DFT results

According to r2SCAN with HSE06 band edges, V on Mg's site in T2-MgAl2C2 [P-3m1] has a luminescence band width at 300 K for capture of an electron by the defect with charge +1 of 0.40 eV.
At the r2SCAN+rVV10 with HSE06 band edges level, As vacancy in BaGe2As2 [P42mc] shows a luminescence band width at 300 K for capture of an electron by the defect with charge 0 of 0.22 eV.
At the r2SCAN with HSE06 band edges level, the Ta self-interstitial (Taᵢ) in M-type holmium orthotantalate shows a full width at half maximum of the emission band at 300 K for hole capture at charge +3 of 0.58 eV.
According to DFT-HSE06, substitutional Zr on the Y site (Zr_Y) in rhombohedral yttrium oxide fluoride has a full width at half maximum of the emission band at 300 K for hole capture at charge 0 of 0.76 eV.
At the r2SCAN+rVV10 with HSE06 band edges level, substitutional O on the Se site (O_Se) in α-germanium(II) selenide [Pnma] shows a full width at half maximum of the emission band at 300 K for hole capture at charge -2 of 0.35 eV.
According to r2SCAN+rVV10 with HSE06 band edges, substitutional Cr on the Al site (Cr_Al) in Al₂TeSe₂ [I4₁md] has a luminescence band width at 300 K for capture of an electron by the defect with charge 0 of 0.33 eV.
According to r2SCAN with HSE06 band edges, Rb on the Na site (Rb_Na) in rubidium sodium aluminum fluoride Rb₂NaAl₆F₂₁ [C2] (remark: By its imaginary polar vibration the perfect crystal would distort at 0 K, and these numbers are for the undistorted form) has a luminescence band width at 300 K for capture of an electron by the defect with charge +1 of 1.05 eV.
According to r2SCAN with HSE06 band edges, Y on the Ba site (Y_Ba) in Ba₂Y(CO₃)₂F₃ [Pbcn] has a full width at half maximum of the emission band at 300 K for hole capture at charge -1 of 1.02 eV.
According to r2SCAN+rVV10 with HSE06 band edges, substitutional C on the P site (C_P) in sodium phosphide NaP₁₅ [P1̄] (site multiplicity 2, Wyckoff letter i, coordinates 0.02, 0.44, 0.34) has a luminescence band width at 300 K for capture of an electron by the defect with charge 0 of 0.24 eV.
According to r2SCAN with HSE06 band edges, an O vacancy (V_O) in barium zirconium oxide Ba₃Zr₂O₇ [I4/mmm] (2b site (0, 0, 0.5)) (remark: further charges may be stable) has a full width at half maximum of the emission band at 300 K for hole capture at charge +1 of 0.59 eV.
According to r2SCAN with HSE06 band edges, substitutional N on the O site (N_O) in BaZn₂(AsO₄)₂ [P2₁/c] (4e site (0.24, 0.08, 0.82)) has a full width at half maximum of the emission band at 300 K for hole capture at charge -1 of 0.66 eV.
At the r2SCAN with HSE06 band edges level, substitutional N on the O site (N_O) in monoclinic barium disilicate (8f site at (0.24, 0.44, 0.78)) shows a luminescence band width at 300 K for capture of an electron by the defect with charge 0 of 0.86 eV.
According to r2SCAN with HSE06 band edges, substitutional Li on the Sr site (Li_Sr) in scheelite-type strontium molybdate(VI) has a luminescence band width at 300 K for capture of an electron by the defect with charge 0 of 0.73 eV.
According to DD-RSH-CAM, substitutional Zr on the Al site (Zr_Al) in YAG (yttrium aluminium garnet) (16a site at (0, 0, 0)) (remark: further charges may be stable) has a full width at half maximum of the emission band at 300 K for hole capture at charge 0 of 0.75 eV.
According to r2SCAN with HSE06 band edges, S on the Al site (S_Al) in barium aluminum sulfide BaAl₄S₇ [Pmn2₁] (4b site (0.25, 0.18, 0.42)) (remark: further charges may be stable) has a full width at half maximum of the emission band at 300 K for hole capture at charge -3 of 0.44 eV.
According to r2SCAN with HSE06 band edges, substitutional Mg on the Tb site (Mg_Tb) in rubidium terbium yttrium oxide Rb₂TbYO₄ [P3̄m1] has a luminescence band width at 300 K for capture of an electron by the defect with charge 0 of 0.66 eV.